First-principles data

Task: estimate the r²SCAN result for Hf2TiNi4Sb4 (No. 121).
Answer: r2SCAN band gap without spin-orbit coupling 0.66 eV

Q: What does r²SCAN give for Ba3Ca2Mg7 (No. 166)?
A: The ρλ figure of merit along the worst transport axis is 29.9 ×10⁻¹⁶ Ω m².

Q: What does r2SCAN+rVV10 give for CsDyZnSe3 (No. 63)?
A: The absolute value of eQV_zz/h at the zinc nucleus is 11.1 MHz and the highest NQR transition frequency for Zn is 3.31 MHz.

Task: estimate the r2SCAN+rVV10 result for MnPdTe2 (No. 160).
Answer: bulk modulus B0 34 GPa